compound; symmetry; system; functional; ratio of the lowest phonon gap's upper edge to its lower (1 if there is no gap) by PBEsol; zero-point energy by PBEsol [meV per atom]; vibrational entropy at 298 K by PBEsol [J/(mol K)]; mean frequency of Na's vibrations by PBEsol [cm⁻¹]; mean force constant of Na by PBEsol [N/m]; root-mean-square displacement of Na along one axis at 0 K by PBEsol [Å]
tetragonal TlNaS2; I4/mcm; element: Na; PBEsol, harmonic; 1.08; 26.4; 162.4; 102; 15; 0.0917